DFT results

the TiTe2/monolayer HfSe2 contact was studied in r²SCAN+rVV10, where its rigid work of separation equals 0.302 J/m2, its interlayer distance equals 3.293 Å, its work function Φ of the contact equals 5.027 eV and its vacuum level shift on adding the 2D layer equals 0.059 eV. Within DFT-r2SCAN, Au1 Mo1 Pd6 (#123) is found to have a number of electrons in occupied 4d states per Mo atom of 4.9, a band center ε_4d − E_F of occupied Mo states of -3.21 eV, a number of electrons in occupied 4d states per Pd atom of 9.3, a band center ε_4d − E_F of occupied Pd states of -2.93 eV, a number of electrons in occupied 5d states per Au atom of 9.7 and a band center ε_5d − E_F of occupied Au states of -4.03 eV. Cu1 Pd1 Zr1 (#107) was studied in DFT-r2SCAN, where its ρλ along the worst axis equals 17.4 ×10⁻¹⁶ Ω m². B1 Be2 F2 H4 N1 O3 (#146) was studied in r²SCAN+rVV10, where its u_rms of B along c at 298 K equals 0.116 Å, its rms displacement of B perpendicular to c at 298 K equals 0.063 Å, its u_rms of O along c at 298 K equals 0.149 Å, its rms displacement of O perpendicular to c at 298 K equals 0.064 Å, its u_rms of F along c at 298 K equals 0.118 Å and its rms displacement of F perpendicular to c at 298 K equals 0.137 Å. Within DFT-r2SCAN, Al1 Ir1 Ru1 Ti1 (#216) is found to have a SOC-corrected cohesive energy of 6.26 eV/atom. Within r²SCAN+rVV10, Cr (110) deposited on VSi-terminated V3Si (001) (A15 type) is found to have an ideal work of separation (W_sep) of 4.38 J/m2, an adhesion work (no more than twice the surface energy of the metal) of 4.38 J/m2 and an interfacial distance of 2.12 Å. Within AMSET without the carriers' screening of phonons (r²SCAN's bands fitted to HSE06's, with spin-orbit coupling), Na2 O2 Pd1 (#71) is found to have a fraction of hole scattering due to polar phonons in the pure crystal at 600 K of 96 %, an AMSET peak σS² along the most favorable axis divided by σS² along the least favorable axis at equal p-type doping and 600 K of 19.6, an AMSET best-axis power factor S²σ at optimal hole doping at 600 K of 15.0 μW/(cm K²), an AMSET-predicted p-type electrical conductivity at a carrier density of 10¹⁹ cm⁻³ and T = 600 K of 1 S/cm and a hole drift mobility μ computed using AMSET at a carrier density of 10¹⁹ cm⁻³ and 600 K of 1 cm² V⁻¹ s⁻¹. Within DFT-r2SCAN, Ag1 Cu1 In1 Sn1 (#25) (remark: doubtful: it includes the strain energy of another functional's geometry) is found to have a formation enthalpy of 0.2 eV/atom. Within DFT-r2SCAN, Ge2 Rh1 Ti3 (#71) is found to have a formation enthalpy of -0.8 eV/atom. Al12 Pt7 Sc2 (#174) was studied in DFT-r2SCAN, where its real permittivity ε′ at 633 nm equals -6.3 and its absorptive part ε_2 of the complex permittivity for 633 nm light equals 17. Within DFT-r2SCAN, Au2In3Ga (P-4m2) is found to have a λ at the reflectance dip of 720 nm and a dip reflectance of 60 %. Ir1 Se6 Ti2 (#12) was studied in r²SCAN+rVV10, where its L* value equals 68, its CIE a* equals -4, its color parameter b* equals 2 and its C* value in CIELAB color space equals 5.